crystal & space group & functional & result \\
\hline
Sr$_{3}$Mn$_{2}$MoO$_{9}$ & #164 & r2SCAN+U & mean Sr Bader volume 15.8 Å3; mean Mn Bader volume 7.5 Å3; mean Mo Bader volume 8.1 Å3; mean O Bader volume 12.5 Å3 \\
InTaF6 & Fm-3m & r²SCAN & mean In Bader volume 31.6 Å3; mean Ta Bader volume 8.7 Å3; mean F Bader volume 17.3 Å3 \\
K$_{2}$YP$_{2}$S$_{7}$ & #5 & r2SCAN+rVV10 & mean K Bader volume 21.6 Å3; mean Y Bader volume 14.8 Å3; mean P Bader volume 10.2 Å3; mean S Bader volume 31.3 Å3 \\
CuCrF5 & C2/m & r2SCAN+U & mean Cu Bader volume 10.3 Å3; mean Cr Bader volume 7.4 Å3; mean F Bader volume 14.4 Å3 \\
PtRh$_{5}$Te$_{12}$ & #12 & r2SCAN+rVV10 & mean Pt Bader volume 20.6 Å3; mean Rh Bader volume 17.5 Å3; mean Te Bader volume 28.7 Å3 \\
La$_{2}$Pd$_{6}$B & #164 & r²SCAN & mean La Bader volume 19.1 Å3; mean Pd Bader volume 19.1 Å3; mean B Bader volume 7.2 Å3 \\
Mg$_{16}$GaAl$_{12}$ & #160 & r²SCAN & mean Mg Bader volume 8.2 Å3; mean Ga Bader volume 26.4 Å3; mean Al Bader volume 34.3 Å3 \\
Rb2CaCeS4 & P2/m & r2SCAN+rVV10 & mean Rb Bader volume 27.8 Å3; mean Ca Bader volume 13.6 Å3; mean Ce Bader volume 18.8 Å3; mean S Bader volume 34.0 Å3 \\
MnPt2O6 & P-31m & r²SCAN & mean Mn Bader volume 7.3 Å3; mean Pt Bader volume 11.8 Å3; mean O Bader volume 10.0 Å3 \\
Mg$_{2}$MnPd$_{3}$ & #12 & r²SCAN & mean Mg Bader volume 5.4 Å3; mean Mn Bader volume 12.4 Å3; mean Pd Bader volume 23.1 Å3 \\
RuPdZnAl & #216 & r²SCAN & mean Ru Bader volume 19.6 Å3; mean Pd Bader volume 18.2 Å3; mean Zn Bader volume 10.5 Å3; mean Al Bader volume 5.8 Å3 \\
PtAuSb & #12 & r²SCAN & mean Pt Bader volume 20.0 Å3; mean Au Bader volume 19.8 Å3; mean Sb Bader volume 19.1 Å3 \\
MgMn3Ru3As4 & P-6m2 & r²SCAN & mean Mg Bader volume 6.0 Å3; mean Mn Bader volume 11.2 Å3; mean Ru Bader volume 17.9 Å3; mean As Bader volume 18.8 Å3 \\
Au3TaTe4 & P-43m & r2SCAN+rVV10 & mean Au Bader volume 26.9 Å3; mean Ta Bader volume 16.4 Å3; mean Te Bader volume 35.7 Å3 \\
MnSb$_{3}$(PO$_{4}$)$_{4}$ & #6 & r2SCAN+U & mean Mn Bader volume 10.3 Å3; mean Sb Bader volume 17.4 Å3; mean P Bader volume 2.8 Å3; mean O Bader volume 15.3 Å3 \\
Y2Ni4PtGe3 & P-4m2 & r²SCAN & mean Y Bader volume 14.8 Å3; mean Ni Bader volume 14.2 Å3; mean Pt Bader volume 21.0 Å3; mean Ge Bader volume 17.4 Å3 \\